Simulation summary

Q: What does HSE give for diffusion of interstitial Li in zinc selenide (+1 charge state)?
A: The migration barrier for 3D percolation is 0.48 eV.